First-principles data

DFT-r2SCAN run on Nb6VGa (Pm-3) finished: magnetic moment = 0.14 μB per atom
DFT-PBEsol run on (11-20) Co2Pt2Ni3 surface (R-3m), thickness t = 5.2 Å finished: magnetic moment = 0.93 μB per atom
DFT-r2SCAN run on clinopyroxene NaGe2VO6 finished: magnetic moment = 0.00 μB per atom
DFT-r2SCAN run on Zr3Ru (P4/mmm) finished: magnetic moment = 0.00 μB per atom
DFT-r2SCAN run on BaAg2MnO4 (I222) finished: magnetic moment = 0.38 μB per atom
DFT-r2SCAN run on MnFe2InC (C2/m) finished: magnetic moment = 0.00 μB per atom
r2SCAN+rVV10 run on Mn2VS4 (Pnma) (remark: the magnetic order is undecided) finished: magnetic moment = 0.86 μB per atom
r2SCAN+rVV10 run on RbAg2TeBr8 (P-1) finished: magnetic moment = 0.00 μB per atom
DFT-r2SCAN run on Co4OsAl (C2/m) finished: magnetic moment = 1.29 μB per atom
DFT-HSE06 run on SrSn3O4 (P-62c) finished: magnetic moment = 0.00 μB per atom
r2SCAN+D4 run on AlGeTe (R-3m) finished: magnetic moment = 0.00 μB per atom
r2SCAN+rVV10 run on beta-MnB, (100) biaxial strain, ε = -2% finished: magnetic moment = 1.04 μB per atom; vs measured: unstrained MnB (Pnma): saturation moment per atom 0.96 μB (0 K)